DFT results

Task: estimate the MACE-MPA-0 (machine-learned potential) result for hexagonal close-packed yttrium.
Answer: cell volume 64.87 Å³ and number of atoms in the cell 2

Task: estimate the GGA-PBE result for KNi2As2 (I4/mmm, tetragonal).
Answer: volume of the conventional unit cell (10 atoms) 206.4 Å³

Task: estimate the GFN1-xTB (tight binding) result for IrRh7 (Fm-3m, cubic).
Answer: unit cell volume (Z = 4) 457.8 Å³

Task: estimate the r²SCAN result for ordered Ba0.2Sr0.8O (I4/m, tetragonal).
Answer: volume of the conventional unit cell 360.2 Å³ and number of atoms in the cell 20